With DFT-r2SCAN, we obtain for ZrPt6Zn5 [Cmmm] a mean Bader charge on zirconium atoms of 1.89 e, a mean Bader charge on platinum atoms of -0.81 e and a mean Bader charge on zinc atoms of 0.60 e.
With r2SCAN+rVV10, we obtain for In₄BiP₃ [Amm2] (remark: without scattering by electrons; metallic, and in good metals electrons carry most of the heat; the lattice part leaves out scattering by electrons, so may be too high) a lattice thermal conductivity along the a axis at 300 K from the Boltzmann transport equation with r2SCAN of 8.35 W/m·K, a r2SCAN lattice thermal conductivity κL in the b direction at 300 K from the phonon Boltzmann equation of 6.17 W/m·K, a κL along c at 300 K (r2SCAN-BTE) of 6.04 W/m·K, an isotopically pure average lattice thermal conductivity at 300 K (r2SCAN, BTE) of 6.86 W/m·K and a LTC in the direction of easiest heat flow at 300 K from the phonon Boltzmann equation at the r2SCAN level of 8.35 W/m·K.
With DFT-r2SCAN, we obtain for Ag₁₃Sb₂ [P1̄] a bulk resistivity times mean free path along the axis where the product is largest of 21.7 ×10⁻¹⁶ Ω m².
Calculations on CrRhTe₄ [P2/m] with r2SCAN+rVV10 yield a magnitude of the Cr spin magnetic moment with spin-orbit coupling of 3.03 Bohr magnetons.
With r2SCAN+rVV10 and r2SCAN, we obtain for SnH₅C₂PO₃ [Cc] (remark: signs depend on the cell's orientation) an e11 coefficient of 0.22 C/m2, an e12 coefficient of 0.00 C/m2, an e13 coefficient of 0.19 C/m2, an e15 coefficient of -0.08 C/m2, an e24 coefficient of 0.01 C/m2 and an e26 coefficient of -0.05 C/m2.
With r2SCAN+rVV10, we obtain for the (111̄) surface of C₈H₁₀BaN₂O₇ [C2/c] (top layer H₂O (out of CH₄O₂N), then CH, C (out of CO), O (out of CO), H, BaCO, CH₂ON (out of CH₄O₂N) and CON, from the bulk band edges) a surface IP of 6.13 eV.
With DFT-r2SCAN, we obtain for V₃ZnN [Cmcm] an absorptive part ε2 of the interband dielectric function averaged from 800 to 2500 nm of 48.
Calculations on amorphous aluminum silicon yttrium phosphorus oxide (Al₀.₃Si₀.₃Y₀.₂₆P₀.₁₄O₁.₇₉) with r2SCAN+rVV10 (remark: a learned potential made the glass) yield a constant-volume specific heat (harmonic approximation, 500 K) of 0.786 kJ/(kg K) and a constant-volume specific heat (harmonic approximation, 600 K) of 0.829 kJ/(kg K).